Compound & Space group & Method & Result \\
\hline
tetragonal Hf2 Ni1 Ru1 Sb2 & I-42d & r2SCAN & field gradient Vzz (Hf) 9.15 ×10²¹ V/m²; field gradient's asymmetry (Hf) 0.85; quadrupole coupling size (Hf) 745 MHz; highest NQR line (Hf) 147 MHz; field gradient Vzz (Ni) -0.167 ×10²¹ V/m²; field gradient's asymmetry (Ni) 0.00 \\
tetragonal Mn1 O6 Pb2 Re1 & I4mm & r2SCAN+U & field gradient Vzz (Re) 4.54 ×10²¹ V/m²; field gradient's asymmetry (Re) 0.00; quadrupole coupling size (Re) 213 MHz; highest NQR line (Re) 63.9 MHz \\
tetragonal Au2 Sb1 Sc5 & I4/mcm & r2SCAN & field gradient Vzz (Sb) -8.12 ×10²¹ V/m²; field gradient's asymmetry (Sb) 0.00; quadrupole coupling size (Sb) 107 MHz; highest NQR line (Sb) 32.0 MHz \\
rhombohedral Li1 O12 P3 Sn1 Ti1 & R3c & r2SCAN & field gradient Vzz (Li) 0.016 ×10²¹ V/m²; field gradient's asymmetry (Li) 0.00; quadrupole coupling size (Li) 0.016 MHz; highest NQR line (Li) 0.008 MHz; field gradient Vzz (Ti) -0.43 ×10²¹ V/m²; field gradient's asymmetry (Ti) 0.00 \\
trigonal Cl6 Mg1 Pu1 Tl1 & P-31c & r2SCAN+U & field gradient Vzz (Cl) -4.93 ×10²¹ V/m²; field gradient's asymmetry (Cl) 0.17; quadrupole coupling size (Cl) 9.73 MHz; highest NQR line (Cl) 4.89 MHz \\
monoclinic Ba2 S8 Sn3 & C2/m & r2SCAN+rVV10 & field gradient Vzz (Ba) -12.5 ×10²¹ V/m²; field gradient's asymmetry (Ba) 0.30; quadrupole coupling size (Ba) 71.4 MHz; highest NQR line (Ba) 36.2 MHz \\
orthorhombic Ag3 Nb1 S2 Te2 & Cmm2 & r2SCAN+rVV10 & field gradient Vzz (Nb) 2.83 ×10²¹ V/m²; field gradient's asymmetry (Nb) 0.55; quadrupole coupling size (Nb) 21.9 MHz; highest NQR line (Nb) 3.55 MHz; field gradient Vzz (Te) 1.72 ×10²¹ V/m²; field gradient's asymmetry (Te) 0.66 \\
monoclinic Fe2 Pt8 Rh1 & C2/m & r2SCAN & field gradient Vzz (Fe) -1.21 ×10²¹ V/m²; field gradient's asymmetry (Fe) 0.87; field gradient Vzz (Rh) -0.82 ×10²¹ V/m² \\
monoclinic cadmium tetraphosphide & P21/c & r2SCAN & field gradient Vzz (Cd) 11.9 ×10²¹ V/m²; field gradient's asymmetry (Cd) 0.61 \\
monoclinic Cl5 Li4 Na1 & C2/m & r2SCAN & field gradient Vzz (Na) 0.20 ×10²¹ V/m²; field gradient's asymmetry (Na) 0.57; quadrupole coupling size (Na) 0.507 MHz; highest NQR line (Na) 0.267 MHz \\
monoclinic Br6 Fr5 K1 & C2/m & r2SCAN+rVV10 & field gradient Vzz (K) 0.22 ×10²¹ V/m²; field gradient's asymmetry (K) 0.19; quadrupole coupling size (K) 0.326 MHz; highest NQR line (K) 0.164 MHz \\
rhombohedral Ge1 Pd1 Sr2 & R3m & r2SCAN+rVV10 & field gradient Vzz (Pd) 11.9 ×10²¹ V/m²; field gradient's asymmetry (Pd) 0.00; quadrupole coupling size (Pd) 189 MHz; highest NQR line (Pd) 56.8 MHz; field gradient Vzz (Ge) 2.73 ×10²¹ V/m²; field gradient's asymmetry (Ge) 0.00 \\
triclinic calcium arsenate fluoride apatite & - & r2SCAN & field gradient Vzz (F) -2.47 ×10²¹ V/m²; field gradient's asymmetry (F) 0.04 \\
rhombohedral Ni8 Sn1 Y3 & R3m & r2SCAN & field gradient Vzz (Sn) 0.66 ×10²¹ V/m²; field gradient's asymmetry (Sn) 0.00 \\
monoclinic Ba2 Hf1 Np1 O6 & C2/m & r2SCAN+U & field gradient Vzz (Ba) -4.52 ×10²¹ V/m²; field gradient's asymmetry (Ba) 0.57; quadrupole coupling size (Ba) 25.8 MHz; highest NQR line (Ba) 13.6 MHz; field gradient Vzz (Hf) -1.74 ×10²¹ V/m²; field gradient's asymmetry (Hf) 0.78 \\
tetragonal B1 La1 Pd1 Rh2 & P4/mmm & r2SCAN & field gradient Vzz (Pd) -8.36 ×10²¹ V/m²; field gradient's asymmetry (Pd) 0.00; quadrupole coupling size (Pd) 133 MHz; highest NQR line (Pd) 40.0 MHz; field gradient Vzz (B) 0.36 ×10²¹ V/m²; field gradient's asymmetry (B) 0.00 \\
orthorhombic La2 Pt6 Sb1 Si1 & Pmmn & r2SCAN & field gradient Vzz (Sb) -13.3 ×10²¹ V/m²; field gradient's asymmetry (Sb) 0.74; quadrupole coupling size (Sb) 175 MHz; highest NQR line (Sb) 48.2 MHz \\
triclinic In6 Ir1 S1 Se2 & P1 & r2SCAN+rVV10 & field gradient Vzz (S) -1.72 ×10²¹ V/m²; field gradient's asymmetry (S) 0.27; quadrupole coupling size (S) 2.88 MHz; highest NQR line (S) 1.46 MHz \\
cubic Co5 Mn1 Se8 & F-43m & r2SCAN & field gradient Vzz (Mn) 0.00 ×10²¹ V/m² \\
hexagonal Eu1 O9 Si3 Sn1 & P-6c2 & r2SCAN & field gradient Vzz (Eu) 17.1 ×10²¹ V/m²; field gradient's asymmetry (Eu) 0.00; quadrupole coupling size (Eu) 372 MHz; highest NQR line (Eu) 112 MHz; field gradient Vzz (Sn) -0.031 ×10²¹ V/m²; field gradient's asymmetry (Sn) 0.00 \\
AgCu2NiCl6 & P-1 & r2SCAN+U & field gradient Vzz (Ag) -1.73 ×10²¹ V/m²; field gradient's asymmetry (Ag) 0.98; field gradient Vzz (Cu) 2.02 ×10²¹ V/m²; field gradient's asymmetry (Cu) 0.38; quadrupole coupling size (Cu) 10.7 MHz; highest NQR line (Cu) 5.49 MHz \\
VPt2Ag & P4/mmm & r2SCAN & field gradient Vzz (V) 2.90 ×10²¹ V/m²; field gradient's asymmetry (V) 0.56; quadrupole coupling size (V) 3.64 MHz; highest NQR line (V) 0.756 MHz \\
orthorhombic Ge1 Na1 O4 Y1 & Pnma & r2SCAN & field gradient Vzz (Ge) 6.07 ×10²¹ V/m²; field gradient's asymmetry (Ge) 0.97; quadrupole coupling size (Ge) 28.8 MHz; highest NQR line (Ge) 4.41 MHz \\
Ag5I4Cl & R3m & r2SCAN+rVV10 & field gradient Vzz (Cl) -2.58 ×10²¹ V/m²; field gradient's asymmetry (Cl) 0.00; quadrupole coupling size (Cl) 5.09 MHz; highest NQR line (Cl) 2.54 MHz \\